| compound | symmetry | method | E_f [eV per atom] |
|---|---|---|---|
| KAuP | P63/mmc | r2SCAN | -0.43 |